{"compound": "GdAgGa2Al", "space_group": "I-4m2", "method": "PET-OMat-S (machine-learned potential)", "bulk modulus B [GPa]": 76}